Simulation summary

| Compound | Space group | Functional | Result |
|---|---|---|---|
| Cr3GaCN | P-3m1 | r²SCAN | resistivity times mean free path along worst axis 125 ×10⁻¹⁶ Ω m² |
| Ga4AgSr | Cmcm | r²SCAN | resistivity times mean free path along worst axis 24.6 ×10⁻¹⁶ Ω m² |
| Al2Au4Ti3 | P-3m1 | r²SCAN | resistivity times mean free path along worst axis 21.7 ×10⁻¹⁶ Ω m²; spin polarisation of current 8 % |
| Bi2GaIn6 | Amm2 | r²SCAN+rVV10 | resistivity times mean free path along worst axis 15.8 ×10⁻¹⁶ Ω m² |